[G0W0 and the Wannier-Mott model, for the lowest exciton, which may be dark or indirect] filled skutterudite CeFe4P12 (space group Im-3), on the r2SCAN structure (remark: with the binding by the Wannier–Mott model): calculated optical gap E_opt = 0.73 eV; vs measured: optical gap 0.23 eV (filled skutterudite, optical)